DFT results

CoPd4In5 in P4/mmm | LDA | density of states within about 0.2 eV of the Fermi level: 0.424 states/eV per atom | spin polarisation near the Fermi level: -5.30 % | largest spin moment on one atom: 0.621 μB
Ru4Ag3 in R-3m, No. 166, +2% biaxial strain in the (0001) plane, other dimensions held | r2SCAN | density of states within about 0.2 eV of the Fermi level: 0.953 states/eV per atom | energy relative to the unstrained cell: 17.21 meV/atom | mean in-plane stress, positive in tension: 9.034 GPa